Simulation summary

Calculations on Ti12Cu3Ni (I4/mmm) with r2SCAN+rVV10 yield a volume of the conventional unit cell (Z = 2) of 493.4 Å³ and a volume per atom of 15.42 Å³. With PBEsol, we obtain for MgCdZn2O4 (Amm2) a volume of the conventional unit cell of 215.4 Å³ and a number of atoms in the cell of 16. Calculations on CuAu6 (P4/mmm) with r2SCAN yield a volume of the conventional unit cell (7 atoms) of 126.5 Å³. Calculations on TaVC2 (R-3m) with PBEsol yield a volume of the conventional unit cell (hexagonal axes) of 119.0 Å³, a number of atoms in the cell of 12 and a volume per atom of 9.916 Å³. Calculations on PbFeO3 (Pm-3m, #221) with MACE-MPA-0 (machine-learned potential) yield a volume of the conventional unit cell (Z = 1) of 62.10 Å³. Calculations on SnZnS2 (P63mc, #186) with r2SCAN+rVV10 yield a volume of the conventional unit cell (8 atoms) of 186.3 Å³ and a volume per atom of 23.29 Å³. With PET-OMat-S (machine-learned potential), we obtain for PbAs2O6 (P-31m, #162) a volume of the conventional unit cell of 119.3 Å³ and a number of atoms in the cell of 9. Calculations on Ba2P7I (P21/m, #11) with r2SCAN+rVV10 yield a volume of the conventional unit cell (20 atoms) of 572.0 Å³. With PBEsol, we obtain for Nb2CrRuN2 (P4mm, #99) a volume of the conventional unit cell (6 atoms) of 67.82 Å³. With PBEsol, we obtain for CdInPSe (R3m, #160) a volume of the conventional unit cell (hexagonal axes, 12 atoms) of 320.5 Å³. With r2SCAN+D3, we obtain for SrGa2Se4 (strontium selenogallate) (Cc, #9) a volume of the conventional unit cell of 752.9 Å³ and a number of atoms in the cell of 28. With r2SCAN, we obtain for Pb2Mn2STe3 (C2/m, #12) (remark: not the ground state) a volume of the conventional unit cell of 443.5 Å³ and a number of formula units Z of 2. Calculations on ordered Cd0.5Hg0.5Se (P-4m2, #115) with MACE-MPA-0 (machine-learned potential) yield a volume of the conventional unit cell of 122.8 Å³, a number of atoms in the cell of 4 and a volume per atom of 30.71 Å³. Calculations on Cs2AgBiBr6 (Fm-3m) with r2SCAN+rVV10 yield a volume of the conventional unit cell of 1418 Å³ and a number of formula units Z of 4. With vdW-DF3-opt2, we obtain for Ni3TeO6 (trinickel tellurate) (R3, #146) a volume of the conventional unit cell (hexagonal axes) of 312.3 Å³ and a number of formula units Z of 3. With AM05, we obtain for Cd2SnGeO6 (R3, #146) a volume of the conventional unit cell (hexagonal axes) of 349.9 Å³ and a number of formula units Z of 3. With r2SCAN, we obtain for ThFeCo4Si3 (P4/mmm) a volume of the conventional unit cell of 121.3 Å³, a number of formula units Z of 1 and a volume per atom of 13.48 Å³. Calculations on Nb8Tl (Fmmm, #69) with r2SCAN+D3(BJ) yield a volume of the conventional unit cell of 654.6 Å³ and a number of formula units Z of 4. Calculations on Y4CAs (C2/c, #15) with r2SCAN+rVV10 yield a volume of the conventional unit cell of 614.6 Å³ and a number of atoms in the cell of 24. Calculations on ordered BiSbSe0.5Te2.5 (Pm, #6) with PBE+D3(BJ) yield a volume of the conventional unit cell of 317.6 Å³, a number of atoms in the cell of 10 and a volume per atom of 31.76 Å³. With LDA, we obtain for SnCdO2 (P4mm, #99) a volume of the conventional unit cell of 64.22 Å³, a number of atoms in the cell of 4 and a volume per atom of 16.05 Å³. With r2SCAN+U, we obtain for Ni3Fe4(PO4)6 (P-1, #2) a volume of the conventional unit cell of 404.0 Å³ and a number of formula units Z of 1. Calculations on Ti6CuAlGa (P-6, #174) with HSE06 yield a volume of the conventional unit cell of 144.9 Å³ and a number of atoms in the cell of 9. Calculations on VMo2 (I4/mmm, #139) with HSE06 yield a volume of the conventional unit cell of 87.11 Å³ and a number of formula units Z of 2. Calculations on CGeSi4 (P3m1) with PBEsol yield a volume of the conventional unit cell of 205.2 Å³, a number of formula units Z of 2 and a volume per atom of 17.10 Å³. With r2SCAN, we obtain for LaRh3C (Pm-3m, #221) a volume of the conventional unit cell of 75.90 Å³ and a number of formula units Z of 1. Calculations on RuBe4 (I4/m, #87) with r2SCAN yield a volume of the conventional unit cell of 93.10 Å³ and a number of formula units Z of 2. Calculations on Ag3SnF7 (R3m, #160) with r2SCAN yield a volume of the conventional unit cell (hexagonal axes, 33 atoms) of 458.7 Å³. Calculations on NaMnInCl6 (P42nm, #102) with r2SCAN+U+rVV10 yield a volume of the conventional unit cell (Z = 2) of 432.5 Å³. Calculations on ordered HgBe2Se0.5Te2.5 (P3m1, #156) with r2SCAN yield a volume of the conventional unit cell (12 atoms) of 308.6 Å³. Calculations on B3AlN2As2 (Pm, #6) with PBEsol yield a volume of the conventional unit cell (Z = 1) of 87.43 Å³ and a volume per atom of 10.93 Å³. Calculations on InAlPSb (R3m) with MACE-MPA-0 (machine-learned potential) yield a volume of the conventional unit cell (hexagonal axes) of 334.4 Å³ and a number of atoms in the cell of 12.